CaPd4Cu2 (I4/mmm) was studied in r2SCAN meta-GGA, where its elastic tensor component C11 equals 157 GPa, its elastic tensor component C12 equals 128 GPa, its elastic tensor component C13 equals 90.0 GPa, its elastic tensor component C33 equals 222 GPa, its elastic tensor component C44 equals 29.8 GPa and its elastic tensor component C66 equals 40.9 GPa.
Y4CS (P2/m) was studied in r2SCAN meta-GGA, where its elastic tensor component C11 equals 108 GPa, its elastic tensor component C12 equals 34.2 GPa, its elastic tensor component C13 equals 27.6 GPa, its elastic tensor component C22 equals 137 GPa, its elastic tensor component C23 equals 34.7 GPa and its elastic tensor component C33 equals 120 GPa.
AgZrTeO6 (C2/c) was studied in r2SCAN meta-GGA, where its elastic tensor component C11 equals 221 GPa, its elastic tensor component C12 equals 113 GPa, its elastic tensor component C13 equals 50.7 GPa, its elastic tensor component C22 equals 166 GPa, its elastic tensor component C23 equals 19.4 GPa and its elastic tensor component C33 equals 89.7 GPa.
Within r2SCAN meta-GGA, Hf3Ni4Bi2Sb2 (I-42m) is found to have an elastic tensor component C11 of 212 GPa, an elastic tensor component C12 of 69.6 GPa, an elastic tensor component C13 of 66.5 GPa, an elastic tensor component C33 of 202 GPa, an elastic tensor component C44 of 59.8 GPa and an elastic tensor component C66 of 67.6 GPa.
Within r2SCAN meta-GGA, AgAu4In (Cmmm) (remark: elastically unstable) is found to have an elastic tensor component C11 of 160 GPa, an elastic tensor component C12 of 119 GPa, an elastic tensor component C13 of 70.8 GPa, an elastic tensor component C22 of 167 GPa, an elastic tensor component C23 of 126 GPa and an elastic tensor component C33 of 169 GPa.
Within r2SCAN meta-GGA, BaIn2GaGe (Imm2) is found to have an elastic tensor component C44 of 28.0 GPa, an elastic tensor component C55 of 35.1 GPa and an elastic tensor component C66 of 22.3 GPa.
Within r²SCAN+rVV10, Sc(NO3)2(OH)·3H2O (P-1) is found to have an elastic tensor component C24 of -7.5 GPa, an elastic tensor component C25 of -2.1 GPa, an elastic tensor component C26 of -1.2 GPa, an elastic tensor component C34 of -11.8 GPa, an elastic tensor component C35 of 6.2 GPa and an elastic tensor component C36 of -0.2 GPa.
Sr2V2O7 (C2/m) was studied in r2SCAN meta-GGA, where its elastic tensor component C11 equals 142 GPa, its elastic tensor component C12 equals 44.5 GPa, its elastic tensor component C13 equals 54.7 GPa, its elastic tensor component C22 equals 80.8 GPa, its elastic tensor component C23 equals 53.4 GPa and its elastic tensor component C33 equals 85.1 GPa.
Within r2SCAN meta-GGA, Ba8RhPd5 (I-4) is found to have an elastic tensor component C11 of 50.9 GPa, an elastic tensor component C12 of 16.7 GPa, an elastic tensor component C13 of 15.7 GPa, an elastic tensor component C33 of 49.4 GPa, an elastic tensor component C44 of 8.6 GPa and an elastic tensor component C66 of 9.9 GPa.
Within r²SCAN+U, NiGa2MoO6 (C2/c) is found to have an elastic tensor component C44 of 78.5 GPa, an elastic tensor component C55 of 62.8 GPa, an elastic tensor component C66 of 54.3 GPa, an elastic tensor component C15 of -1.3 GPa, an elastic tensor component C25 of 13.7 GPa and an elastic tensor component C35 of -12.0 GPa.
Sc2Pd2Si3 (Cmcm) was studied in r2SCAN meta-GGA, where its elastic tensor component C44 equals 73.5 GPa, its elastic tensor component C55 equals 80.5 GPa and its elastic tensor component C66 equals 65.2 GPa.
Ba3Al11 (Immm) was studied in r2SCAN meta-GGA, where its elastic tensor component C11 equals 97.8 GPa, its elastic tensor component C12 equals 33.8 GPa, its elastic tensor component C13 equals 28.6 GPa, its elastic tensor component C22 equals 73.8 GPa, its elastic tensor component C23 equals 32.9 GPa and its elastic tensor component C33 equals 83.6 GPa.
K3Mn2Cl7 (I4/mmm) was studied in r²SCAN+U+rVV10, where its elastic tensor component C11 equals 56.6 GPa, its elastic tensor component C12 equals 14.1 GPa, its elastic tensor component C13 equals 17.5 GPa, its elastic tensor component C33 equals 53.0 GPa, its elastic tensor component C44 equals 9.2 GPa and its elastic tensor component C66 equals 13.4 GPa.
Within r2SCAN meta-GGA, CaNiZn (C2/m) is found to have an elastic tensor component C46 of 11.5 GPa.
Within r2SCAN meta-GGA, Ag4P2S7 (C2/c) is found to have an elastic tensor component C46 of -3.1 GPa.
Within r²SCAN+U, ZnV4(PO4)6 (P-1) is found to have an elastic tensor component C24 of 17.9 GPa, an elastic tensor component C25 of -5.4 GPa, an elastic tensor component C26 of -6.3 GPa, an elastic tensor component C34 of 13.9 GPa, an elastic tensor component C35 of -0.2 GPa and an elastic tensor component C36 of -6.8 GPa.